TlCaBiI6 [P312] by r2SCAN+rVV10 → n-type DOS effective mass 3.3 mₑ, effective density of states at the conduction band edge at room temperature 1.5e+20 per cm³, ΔE to next CB 0.00 eV, effective mass of holes 1.6 mₑ, density of states effective mass of holes 1.8 mₑ, valence band effective density of states Nv at room temperature 6.3e+19 per cm³
CrSnIrO6 [P42nm] by r2SCAN+U → n-type DOS effective mass 1.8 mₑ, effective density of states at the conduction band edge at room temperature 6.2e+19 per cm³, energy of the next same-spin conduction band above the lowest conduction band 0.00 eV, energy of the opposite-spin conduction band minimum above the CBM 2.37 eV, effective mass of holes 2.6 mₑ, density of states effective mass of holes 5.2 mₑ
SnNb(PO4)2 [C2/m] by r²SCAN → n-type DOS effective mass 4.4 mₑ, effective density of states at the conduction band edge at room temperature 2.3e+20 per cm³, energy of the next same-spin conduction band above the lowest conduction band 0.15 eV, effective mass of holes 14 mₑ, density of states effective mass of holes 13 mₑ, valence band effective density of states Nv at room temperature 1.1e+21 per cm³
NaAtO3 [Pnma] by r²SCAN → n-type DOS effective mass 4.1 mₑ, effective density of states at the conduction band edge at room temperature 2.1e+20 per cm³, ΔE to next CB 0.00 eV, effective mass of holes 4.9 mₑ, density of states effective mass of holes 5.2 mₑ, valence band effective density of states Nv at room temperature 2.9e+20 per cm³
NaY(CO3)F2 [Pnma] by r²SCAN → n-type DOS effective mass 7.0 mₑ, effective density of states at the conduction band edge at room temperature 4.6e+20 per cm³, ΔE to next CB 0.00 eV, effective mass of holes 4.9 mₑ, density of states effective mass of holes 16 mₑ, valence band effective density of states Nv at room temperature 1.6e+21 per cm³
La5PdSe8 [I-4] by r2SCAN+rVV10 → n-type DOS effective mass 10 mₑ, effective density of states at the conduction band edge at room temperature 8.3e+20 per cm³, energy of the next same-spin conduction band above the lowest conduction band 0.46 eV, effective mass of holes 2.6 mₑ, density of states effective mass of holes 6.5 mₑ, valence band effective density of states Nv at room temperature 4.1e+20 per cm³
C34H26Co2N8O10 [P-1] by r2SCAN+rVV10 → n-type DOS effective mass 12 mₑ, effective density of states at the conduction band edge at room temperature 1.1e+21 per cm³, energy of the next same-spin conduction band above the lowest conduction band 0.08 eV, density of states effective mass of holes 24 mₑ, valence band effective density of states Nv at room temperature 2.9e+21 per cm³, energy offset ΔE to the next same-spin valence band 0.02 eV
C15H18N2O4 [P-1] by r2SCAN+rVV10 → n-type DOS effective mass 6.7 mₑ, effective density of states at the conduction band edge at room temperature 4.3e+20 per cm³, ΔE to next CB 0.05 eV, effective mass of holes 5.3 mₑ, density of states effective mass of holes 3.9 mₑ, valence band effective density of states Nv at room temperature 2e+20 per cm³
C15H14FNO2 [C2] by r2SCAN+rVV10 → n-type DOS effective mass 3.6 mₑ, effective density of states at the conduction band edge at room temperature 1.7e+20 per cm³, ΔE to next CB 0.01 eV, effective mass of holes 7.7 mₑ, density of states effective mass of holes 8.3 mₑ, valence band effective density of states Nv at room temperature 6e+20 per cm³
Rb2NaNp3S8 [Pc] by r2SCAN+rVV10 → n-type DOS effective mass 4.5 mₑ, effective density of states at the conduction band edge at room temperature 2.4e+20 per cm³, energy of the next same-spin conduction band above the lowest conduction band 0.00 eV, energy of the opposite-spin conduction band minimum above the CBM 1.04 eV, effective mass of holes 8.0 mₑ, density of states effective mass of holes 4.8 mₑ
Zr2ON2 [P1] by r²SCAN → n-type DOS effective mass 0.72 mₑ, effective density of states at the conduction band edge at room temperature 1.5e+19 per cm³, ΔE to next CB 0.65 eV, effective mass of holes 2.7 mₑ, density of states effective mass of holes 4.4 mₑ, valence band effective density of states Nv at room temperature 2.3e+20 per cm³
betaII-Li2MnSiO4 by r2SCAN+U → n-type DOS effective mass 0.50 mₑ, effective density of states at the conduction band edge at room temperature 8.9e+18 per cm³, energy of the next same-spin conduction band above the lowest conduction band 1.27 eV, effective mass of holes 21 mₑ, density of states effective mass of holes 20 mₑ, valence band effective density of states Nv at room temperature 2.2e+21 per cm³
BaCaSnSb2 [Cmc21] by r2SCAN+rVV10 → n-type DOS effective mass 0.60 mₑ, effective density of states at the conduction band edge at room temperature 1.2e+19 per cm³, ΔE to next CB 0.34 eV, effective mass of holes 0.35 mₑ, density of states effective mass of holes 0.90 mₑ, valence band effective density of states Nv at room temperature 2.1e+19 per cm³
KBa2PaO5 [Immm] by r²SCAN → n-type DOS effective mass 2.4 mₑ, effective density of states at the conduction band edge at room temperature 9.1e+19 per cm³, ΔE to next CB 0.33 eV, effective mass of holes 1.7 mₑ, density of states effective mass of holes 1.8 mₑ, valence band effective density of states Nv at room temperature 5.9e+19 per cm³
MnAuBr6 [C2/m] by r2SCAN+U+rVV10 → n-type DOS effective mass 2.4 mₑ, effective density of states at the conduction band edge at room temperature 9.4e+19 per cm³, energy of the next same-spin conduction band above the lowest conduction band 0.67 eV, effective mass of holes 2.9 mₑ, density of states effective mass of holes 3.7 mₑ, valence band effective density of states Nv at room temperature 1.8e+20 per cm³
CoZr2S4 [Cm] by r²SCAN → n-type DOS effective mass 0.54 mₑ, effective density of states at the conduction band edge at room temperature 1e+19 per cm³, energy of the next same-spin conduction band above the lowest conduction band 0.33 eV, energy of the opposite-spin conduction band minimum above the CBM 0.13 eV, effective mass of holes 2.1 mₑ, density of states effective mass of holes 2.8 mₑ